[DFT (r2SCAN)] Y2Cu2Hg (Cmmm): bulk modulus B_0 = 78 GPa
[DFT (r2SCAN)] RbLaPdO3 (C2/m): d_NN(Pd–O) = 2.01 Å, d_NN(La–O) = 2.40 Å, d_NN(Rb–O) = 2.82 Å
[HSE06+SOC] LiGaW2O8 (P2/c), electron carriers: absolute Seebeck coefficient S(T = 600 K) at doping level N = 1e+18 cm⁻³ = -771 μV K⁻¹, absolute Seebeck coefficient S(T = 600 K) at doping level N = 1e+19 cm⁻³ = -573 μV K⁻¹, absolute Seebeck coefficient S(T = 600 K) at doping level N = 1e+20 cm⁻³ = -375 μV K⁻¹, absolute Seebeck coefficient S(T = 600 K) at doping level N = 1e+21 cm⁻³ = -180 μV K⁻¹
[HSE06+SOC] ScSb3Te6 (R-3m), electron carriers: maximum PF/τ at 300 K = 9.8 ×10¹⁰ W/(m K² s), maximum PF/τ at 600 K = 24 ×10¹⁰ W/(m K² s), maximum PF/τ at 900 K = 37 ×10¹⁰ W/(m K² s)
[rMS-RPBEl] TiRhCuGa (F-43m), biaxially strained by +2.4% in the (111) plane: N(E) within ~0.2 eV of E_F = 0.755 states/eV per atom, avg. Fermi velocity v_F = 3.064 10⁵ m/s, strain-induced change in total energy = 13.82 meV per atom, average in-plane stress (tensile positive) = 6.771 GPa
[hybrid DFT (HSE06)] Ta4InC3 (P63/mmc), Ge(C) center (site 1 of 2), 16.7% Ge substitution: N(E) within ~0.4 eV of E_F = 0.338 states/eV per atom
[r2SCAN+rVV10] Pb2Bi2Se2S3 (P-3m1): effective mass of electrons = 0.22 m_e
[hybrid DFT (HSE06)] Gd(SH)2Br (P21/m): theoretical direct gap E_g^dir = 3.05 eV
[r2SCAN+U] AlUTiO6 (P-31c): in-plane (ab) electron effective mass = 2.6 m_e, effective electron mass in the c direction = 2.7 m_e
[DFT (PBEsol)] CaLu2SnO6 (R3): E_form = -2.93 eV/atom
[r2SCAN+U] LaCu2NiFe4O12 (Immm): E_form = -1.63 eV/atom
[DFT (r2SCAN)] TiCoP (P21/m): d_NN(Co–P) = 2.24 Å, d_NN(Ti–P) = 2.46 Å
[DFT (r2SCAN)] Hf2CS (R3m): modulus of rigidity (G) = 134 GPa, elastic modulus (E) = 323 GPa, Poisson's ratio = 0.21, crystal density = 11.2 g/cm3, bulk modulus = 184 GPa, universal anisotropy index A^U = 0.03
[r2SCAN+rVV10] C13H16N2O6 (P-1): formation energy relative to the convex hull = 311 meV per atom, cohesion energy = 4.71 eV/atom, crystal density = 1.50 g/cm3
[DFT (r2SCAN)] ZrNiRh2 (P4/mmm): interband ε_2 at 0.5 eV = 22, interband ε_2 at 0.75 eV = 35, interband ε_2 at 1 eV = 37, interband ε_2 at 1.25 eV = 35, interband ε_2 at 1.5 eV = 22, interband ε_2 at 2 eV = 20
[rVV10] ordered BCl0.5Br2.5 (Pm), under 2 GPa: lowest zone-center optical phonon frequency (negative if imaginary) = 45.15 cm⁻¹
[DFT (r2SCAN)] Zr4GeSb7 (Pm): modulus of rigidity (G) = 60 GPa, elastic modulus (E) = 149 GPa
[r2SCAN+rVV10 with HSE06 band edges] P63/mmc Sc2O2S(0001) on P63/mmc MoTe2(0001): hole barrier from Sc2O2S into MoTe2 = -0.52 eV, electron barrier from MoTe2 into Sc2O2S = 1.51 eV
[DFT (r2SCAN)] BaGeOF4 (Pbcm): strongest IR peak position = 699 cm⁻¹, intensity of the strongest infrared line = 358 km/mol, ΣI_IR = 2237 km/mol, max. polar LO freq. = 852 cm⁻¹
[r2SCAN with HSE06 band edges] SrY2O4 (Fd-3m), Sr on Y's site (remark: further charges may be stable): spectral width of the emission at T = 300 K (e⁻ capture, initial q = 0) = 0.56 eV
[DFT (r2SCAN)] Ba2Ca4Rh (I4/mmm): Ba atomic magnetic moment μ(Ba) = 0.09 Bohr magnetons, Rh atomic magnetic moment μ(Rh) = 0.11 Bohr magnetons
[r2SCAN+SOC] NaBa2Ni3O6 (C2/m): magnetocrystalline anisotropy coefficient = 0.089 MJ/m³, magnetocrystalline energy = 0.092 meV per magnetic atom, spin contribution to the magnetization = 0.07 T
[r2SCAN+U] MgCoP4O12 (C2/c), at 600 K: frequency at 50% cumulative lattice thermal conductivity for 100 nm grains = 76 cm⁻¹, frequency at 90% cumulative lattice thermal conductivity for 100 nm grains = 508 cm⁻¹
[r2SCAN+rVV10] Cm(NO3)(OH)2 (P21): Cm-site μ_spin magnitude (incl. SO coupling) = 6.30 Bohr magnetons
[DFT (r2SCAN)] β-magnesium orthosilicate, absolute temperature 600 K: median MFP of heat-carrying phonons = 25 nm, median velocity of the phonons responsible for heat conduction = 5.5 km s⁻¹, median phonon scattering time for heat-carrying modes = 4.7 ps
[r2SCAN+rVV10] Tm2(C2O4)3·6H2O (P-1): O 2p orbital occupancy per atom = 4.8, mean energy of the filled oxygen 2p states measured from the valence band edge = -3.38 eV
[DFT (r2SCAN)] Sr2BiGaO6 (I4/m): volume = 13.0 Å3/atom
[DFT (r2SCAN)] GaO (gallium monoxide) (Imm2): stiffness matrix element C44 = 38.3 GPa, stiffness matrix element C55 = 62.8 GPa, stiffness matrix element C66 = 28.9 GPa
[hybrid DFT (HSE06)] Zn2Co3AlS8 (P-43m): theoretical band gap = 1.80 eV
[hybrid DFT (HSE06)] BaH2Te2O8 (P21/c): theoretical band gap = 4.32 eV
[r2SCAN+U] V6O11 (P-1): average net Bader charge per V atom = 2.13 e, average net Bader charge per O atom = -1.16 e
[r2SCAN+rVV10] RbScGeS4 (P21/m): conduction-band density-of-states effective mass = 1.8 m_e, effective density of states at the conduction band edge at 300 K = 6.1e+19 cm⁻³, gap to the next-higher conduction band = 0.29 eV, m_h* = 1.3 m_e, hole DOS effective mass = 5.2 m_e, N_v at 300 K = 3e+20 cm⁻³